PBEsol+DMFT predicts that Nb3 W1 (Immm) has a Sommerfeld coefficient of 11.280 mJ/(mol K²).

PBEsol+DMFT predicts that ScMn4P2 (P42/mnm) has a Sommerfeld coefficient of 21.140 mJ/(mol K²).

PBEsol+DMFT gives C1 Ni1 S2 Sb2 (Cm) a Sommerfeld coefficient of 9.816 mJ/(mol K²).

PBEsol+DMFT predicts that MnMoPtNi (Pmmm) (on the lattice of VMoPtNi) has a Sommerfeld coefficient of 41.48 mJ/(mol K²).

PBEsol+DMFT gives titanium(II) selenide (TiSe) (Pnma) (under uniaxial strain of -1.6% in the [001] direction) a Sommerfeld coefficient of 3.124 mJ/(mol K²).

PBEsol+DMFT gives a (110) film of Co1 Cu1 Pt2 (approx. thickness 8 Å, Al instead of the outermost Co) a Sommerfeld coefficient of 43.28 mJ/(mol K²).

PBEsol+DMFT gives Co2 Ti1 Zn3 (Cmmm) a Sommerfeld coefficient of 21.924 mJ/(mol K²).

PBEsol+DMFT gives H9 Li2 Mg1 Ni3 (P3̄m1) (biaxially strained by +3% in the (0001) plane) a Sommerfeld coefficient of 5.58 mJ/(mol K²).

PBEsol+DMFT gives cubic SrNbO₃ (biaxially strained by +0.8% in the (111) plane) a Sommerfeld coefficient of 4.260 mJ/(mol K²).

PBEsol+DMFT predicts that a (110) slab of Fe1 Rh1 Ta1 Zn1 (F4̄3m) (film thickness 8.5 Å) has a Sommerfeld coefficient of 14.188 mJ/(mol K²).

PBEsol+DMFT gives O5 Ti4 (I4/m) a Sommerfeld coefficient of 12.510 mJ/(mol K²).

PBEsol+DMFT predicts that Al2 Cu1 Fe2 Rh1 Ti2 (P4̄m2) has a Sommerfeld coefficient of 10.232 mJ/(mol K²).

PBEsol+DMFT predicts that Ga1 Ni2 Pt1 (P4/mmm) has a Sommerfeld coefficient of 22.668 mJ/(mol K²).

PBEsol+DMFT predicts that ordered NbGa₀.₅Al₁.₅ (R3̄m) (under 9 GPa pressure) has a Sommerfeld coefficient of 4.110 mJ/(mol K²).

PBEsol+DMFT gives a (110) slab of Co5 Si1 (P4/mmm) (film thickness 7.3 Å) a Sommerfeld coefficient of 117.72 mJ/(mol K²).

PBEsol+DMFT predicts that RhCu5 (P2/m) has a Sommerfeld coefficient of 10.386 mJ/(mol K²).

PBEsol+DMFT gives Fe1 Mo3 (Pm3̄n) (using the V₃Fe cell parameters) a Sommerfeld coefficient of 17.920 mJ/(mol K²).

PBEsol+DMFT predicts that a (001) slab of Rh2 Ta1 (Cmcm) (film thickness 7.8 Å) has a Sommerfeld coefficient of 5.103 mJ/(mol K²).

PBEsol+DMFT gives Al1 Mo1 O2 (R3̄m) (under 12 GPa pressure) a Sommerfeld coefficient of 2.924 mJ/(mol K²).

PBEsol+DMFT gives a (100) slab of Fe1 Rh3 Sc4 (I4/mmm) (film thickness 4.5 Å) a Sommerfeld coefficient of 84.96 mJ/(mol K²).

PBEsol+DMFT gives Ba1 Pd2 Sb2 Zr1 (P3̄m1) (biaxially strained by -1.5% in the (0001) plane) a Sommerfeld coefficient of 5.424 mJ/(mol K²).

Measurements on TiB2 (P6/mmm) find a Sommerfeld coefficient of 1.08 mJ/(mol K²). PBEsol+DMFT predicts that hexagonal titanium diboride (TiB2) has a Sommerfeld coefficient of 1.071 mJ/(mol K²).

PBEsol+DMFT predicts that Pt1 Rh1 (I4₁/amd) has a Sommerfeld coefficient of 9.880 mJ/(mol K²).

PBEsol+DMFT predicts that V3Ir (Fm-3m) has a Sommerfeld coefficient of 8.336 mJ/(mol K²).